[PBEsol] HfSeH2 [No. 160], -1.5% biaxial strain in the (0001) plane: strain energy Es = 5.061 meV per atom, ⟨σ∥⟩ (tension positive) = -4.780 GPa
[Stillinger-Weber (force field)] HgZn3Se2Te2 [No. 156], +3% uniaxial strain along [11-20], other dimensions held: strain energy Es = 6.719 meV per atom, uniaxial stress (+ tensile, − compressive) = 2.595 GPa